According to HSE06 hybrid DFT, InAlSe3 in P61 has a HSE06 conduction-band complexity factor of 2.1, a HSE06 electron effective mass along the lightest direction of 0.47 m₀, an effective mass m* of electrons along the axis of largest mass from the HSE06 hybrid functional of 0.57 m₀, a min[E_CB2(k) − E_CB1(k)] for k near the CBM (HSE06) of 0.11 eV, an assured n-type complexity factor calculated with the HSE06 hybrid functional of 0.9 and an assured DOS mass m_d* for electrons from HSE06 of 0.23 m₀.